- K2Mn3I8 (R-3m): r2SCAN+U+rVV10 shear modulus 8 GPa, Young's modulus 20 GPa
- FeCoSi (P-62m, #189): r2SCAN shear modulus 101 GPa, Poisson ratio 0.29, density 6.96 g/cm³, hydrostatic bulk modulus 204 GPa, universal anisotropy index 0.57
- Ni5Cu2Al (I4/mmm): r2SCAN shear modulus 82.4 GPa, Young's modulus 217 GPa, Poisson ratio 0.32, density 8.49 g/cm³, hydrostatic bulk modulus 195 GPa, universal anisotropy index 1.7
- FeCo3 (C2/m, #12): r2SCAN shear modulus 113 GPa, Young's modulus 285 GPa, Poisson ratio 0.26, density 8.64 g/cm³, hydrostatic bulk modulus 201 GPa, universal anisotropy index 0.83
- MgPd3Al3 (R-3m): r2SCAN shear modulus 49.2 GPa, Young's modulus 131 GPa, Poisson ratio 0.33, density 6.27 g/cm³, hydrostatic bulk modulus 127 GPa, universal anisotropy index 0.98
- Th3GeSi (Cmmm, #65): r2SCAN shear modulus 50 GPa, Young's modulus 126 GPa
- Si19C4 (I-43m): r2SCAN shear modulus 71 GPa, Young's modulus 176 GPa
- Ca3In4Al2 (C2/m, #12): r2SCAN shear modulus 27.5 GPa, Young's modulus 67.2 GPa, Poisson ratio 0.22, density 4.52 g/cm³, hydrostatic bulk modulus 33.2 GPa, universal anisotropy index 2.0
- rhombohedral CsPbF3: r2SCAN shear modulus 6.9 GPa, Young's modulus 19.3 GPa, Poisson ratio 0.40, density 5.97 g/cm³, hydrostatic bulk modulus 32.2 GPa, universal anisotropy index 0.94; vs experimental value: CsPbF3 (Pm-3m): density = 6 g/cm³
- ZnGa2SiP4 (I-42m, #121): r2SCAN shear modulus 59 GPa, Young's modulus 145 GPa
- Fe2Ir (Cmcm): r2SCAN shear modulus 104 GPa, Young's modulus 269 GPa
- C3H11ClNOP (P-1, #2): r2SCAN+rVV10 shear modulus 5.8 GPa, Young's modulus 15.6 GPa, Poisson ratio 0.33, density 1.37 g/cm³, hydrostatic bulk modulus 14.6 GPa, universal anisotropy index 1.3